First-principles data

When Au1 Ba1 Bi1 Sr1 [No. 216] is calculated with DFT (r2SCAN), the lowest optical-branch frequency at the BZ center (negative for an imaginary mode) is 36.34 1/cm, the αV/3 (300 K) is 23.27 ppm/K, the Grüneisen parameter at 300 K is 2.059, the heat capacity at constant pressure (300 K) is 103.04 J/(mol K) and the entropy (298.15 K) is 225.32 J/(mol K).
When Ca2 La1 S4 Sr1 [No. 10] is calculated with DFT (r2SCAN), the energy above the convex hull is 52 meV atom⁻¹, the E_coh is 5.12 eV per atom, the density of states at the Fermi energy is 0.26 per eV per atom, the γ_band is 4.80 mJ/(mol K²) and the mass density is 3.66 g/cc.
We ran r2SCAN, quasi-harmonic to first order, at constant pressure, with the electrons' part, if any on Sc3NiSi3 [C2/m] and found that its r2SCAN isobaric heat capacity at 300 K is 158.9 J/(mol K).
When Bi2 Ge1 O5 [No. 36] is calculated with r2SCAN+rVV10, harmonic, at constant volume, the molar heat capacity at constant volume at 298 K (harmonic, r²SCAN) is 159.2 J/(mol K).
When Ba1 Co8 P4 [No. 87] is calculated with DFT (r2SCAN), the energy above the convex hull is 78 meV atom⁻¹, the E_coh is 4.57 eV per atom, the density of states at the Fermi energy is 0.63 per eV per atom, the γ_band is 19.4 mJ/(mol K²) and the mass density is 7.08 g/cc.
We ran DFT (r2SCAN) on Ga2 Pt1 Rh3 [No. 10] and found that its energy above the convex hull is 15 meV atom⁻¹, its E_coh is 5.12 eV per atom, its density of states at the Fermi energy is 0.67 per eV per atom, its γ_band is 9.54 mJ/(mol K²), its mass density is 12.75 g/cc and its formation energy E_f calculated with spin–orbit coupling (SOC) is -0.500 eV per atom.
We ran r2SCAN, harmonic, at constant volume on ZnGa26N27 [F-43m] (element: N) and found that its molar heat capacity at constant volume at 298 K (harmonic, r²SCAN) is 950 J/(mol K).
When Hf2 N2 O1 [No. 139] is calculated with DFT (r2SCAN), the lowest optical-branch frequency at the BZ center (negative for an imaginary mode) is 172.3 1/cm, the αV/3 (300 K) is 0.739 ppm/K, the Grüneisen parameter at 300 K is 0.212, the heat capacity at constant pressure (300 K) is 93.05 J/(mol K) and the entropy (298.15 K) is 103.25 J/(mol K).